When trigonal PuFeAcO₆ (P312) is calculated with r2SCAN+U, the net magnetic moment μ is 0.78 μB per atom.

When Ti4Re3Ni (Im-3m) is calculated with DFT (r2SCAN) (remark: the magnetic order is undecided), the net magnetic moment μ is 0.05 μB per atom.

We ran DFT (r2SCAN) on triclinic V₂Ca₂O₇ (P1̄) and found that its net magnetic moment μ is 0.00 μB per atom.

When hexagonal CdCuCe (P6̄2m) is calculated with DFT (r2SCAN), the net magnetic moment μ is 0.43 μB per atom.

We ran vdW-DF-cx on layered VLiO₂ (R3̄m) (remark: in its own antiferromagnetic order) and found that its net magnetic moment μ is 0.00 μB per atom.

When monoclinic Au₂VN (Pm) is calculated with DFT (r2SCAN), the net magnetic moment μ is 0.00 μB per atom.

When monoclinic Sn₂CoAu₄S₇ (C2) is calculated with hybrid DFT (HSE06) (remark: not the ground state), the net magnetic moment μ is 0.21 μB per atom.

We ran r2SCAN+rVV10 on tetragonal PtCs₂I₄ (P4/mmm) and found that its net magnetic moment μ is 0.00 μB per atom.

When orthorhombic ordered Hf₀.₅Ti₀.₅O₂ (P2₁2₁2) is calculated with hybrid DFT (HSE06), the net magnetic moment μ is 0.00 μB per atom.

We ran DFT (r2SCAN) on trigonal Cd₂MgSb₂ (P3̄m1) and found that its net magnetic moment μ is 0.00 μB per atom.

We ran DFT (r2SCAN) on monoclinic HfLa₃N₄ (P2/c) and found that its net magnetic moment μ is 0.00 μB per atom.

When rhombohedral TaAlCaSrO₆ (R3) is calculated with DFT (r2SCAN), the net magnetic moment μ is 0.00 μB per atom.

We ran DFT (r2SCAN) on gamma-orthorhombic B and found that its net magnetic moment μ is 0.00 μB per atom.

We ran r2SCAN+rVV10 on monoclinic HgCu₂SiTe₂Se₂ (C2) and found that its net magnetic moment μ is 0.00 μB per atom.

We ran DFT (r2SCAN) on Zr2Rh3Sn2 (R3m) and found that its net magnetic moment μ is 0.14 μB per atom.

We ran DFT (r2SCAN) on monoclinic Fe₂Zr₂Ge₂C (C2/m) and found that its net magnetic moment μ is 0.00 μB per atom.

When cubic Cu₃AsF₁₂ (Im3̄m) is calculated with DFT (r2SCAN), the net magnetic moment μ is 0.00 μB per atom.

We ran DFT (r2SCAN) on Ta3WMn8 (P1) and found that its net magnetic moment μ is 0.13 μB per atom.

When Y3AlC (Pm-3m) is calculated with DFT (r2SCAN), the net magnetic moment μ is 0.00 μB per atom.

We ran HSE06+D3 on orthorhombic GaZnAsS (Pmm2) and found that its net magnetic moment μ is 0.00 μB per atom.

When Ca2NiAgN (P4/mmm) is calculated with DFT (r2SCAN), the net magnetic moment μ is 0.00 μB per atom.

When tetragonal MnK₂Cl₅Br (I4mm) is calculated with optB88-vdW, the net magnetic moment μ is 0.33 μB per atom.

We ran DFT (r2SCAN) on orthorhombic RhTbSb (Pnma) (remark: 4f moments left out) and found that its net magnetic moment μ is 0.00 μB per atom.

We ran DFT (r2SCAN) on triclinic VRhInO₆ (P1̄) (remark: the magnetic order is undecided) and found that its net magnetic moment μ is 0.11 μB per atom.